Calculated properties

GdGaO3 (space group Pm-3m) by BLYP+U+SOC → net magnetic moment 1.39 μB per atom
Y3In (space group Pm-3m, #221) by DFT-r2SCAN → net magnetic moment 0.44 μB per atom
CaCo2Mn4O12 (space group C2, #5) by r2SCAN+U+rVV10 → net magnetic moment 0.63 μB per atom
Ti3Co3Ge2Si (space group P-62m), -1% uniaxial strain along [11-20] by DFT-PBEsol → net magnetic moment 0.00 μB per atom
rock-salt PuSb, (001) facet, 15.3 Å thick layer by DFT-PBEsol → net magnetic moment 2.51 μB per atom
TaMoNi14 (space group P4/mmm) by DFT-r2SCAN → net magnetic moment 0.25 μB per atom
PbSnO2 (space group Pmmn, #59) by r2SCAN+rVV10 → net magnetic moment 0.00 μB per atom
BaSrFeO4 (space group Cmcm, #63) by r2SCAN+U → net magnetic moment 0.57 μB per atom